Calculated properties

hybrid DFT (HSE06) gives KFeO2 (I-42d) a calculated smallest direct band-gap energy E_g,dir of 4.68 eV. hybrid DFT (HSE06) predicts that K3Re2OBr10 (#97) has a calculated smallest direct band-gap energy E_g,dir of 1.32 eV. hybrid DFT (HSE06) gives ReH2Cl6 (C2/c) a calculated smallest direct band-gap energy E_g,dir of 2.59 eV. hybrid DFT (HSE06) predicts that BaSnS3 (#63) has a calculated smallest direct band-gap energy E_g,dir of 0.85 eV, a calculated band-gap energy (incl. SOC) of 0.84 eV and a calculated SOC-corrected minimum direct gap of 0.84 eV. GW (G₀W₀@r2SCAN) gives orthorhombic BaSi2O5 a calculated smallest direct band-gap energy E_g,dir of 8.17 eV, a quasiparticle weight at the valence band maximum of 0.80, a renormalisation factor Z at the conduction-band minimum of 0.87, a calculated band-gap energy (incl. SOC) of 8.00 eV and a calculated SOC-corrected minimum direct gap of 8.17 eV. hybrid DFT (HSE06) gives BiCuPdTe3 (#19) a calculated smallest direct band-gap energy E_g,dir of 0.90 eV, a calculated band-gap energy (incl. SOC) of 0.38 eV and a calculated SOC-corrected minimum direct gap of 0.57 eV. r2SCAN+rVV10 predicts that Rb2TlBr5 (#107) has a calculated smallest direct band-gap energy E_g,dir of 1.73 eV and a calculated band-gap energy (incl. SOC) of 1.48 eV. hybrid DFT (HSE06) gives BaZnTe2O7 (#40) a calculated smallest direct band-gap energy E_g,dir of 3.59 eV, a calculated band-gap energy (incl. SOC) of 3.58 eV and a calculated SOC-corrected minimum direct gap of 3.60 eV. hybrid DFT (HSE06) predicts that BiHfTi2O8 (P-42m) has a calculated smallest direct band-gap energy E_g,dir of 1.41 eV. GW (G₀W₀@r2SCAN) predicts that olivine-type Ca2GeO4 has a calculated smallest direct band-gap energy E_g,dir of 6.64 eV, a quasiparticle weight at the valence band maximum of 0.78, a renormalisation factor Z at the conduction-band minimum of 0.85, a calculated band-gap energy (incl. SOC) of 6.49 eV and a calculated SOC-corrected minimum direct gap of 6.64 eV. hybrid DFT (HSE06) predicts that CuBSeS (#33) has a calculated smallest direct band-gap energy E_g,dir of 3.04 eV and a calculated band-gap energy (incl. SOC) of 2.76 eV. hybrid DFT (HSE06) predicts that C20H22N2O (#1) has a calculated smallest direct band-gap energy E_g,dir of 4.31 eV and a calculated band-gap energy (incl. SOC) of 4.31 eV.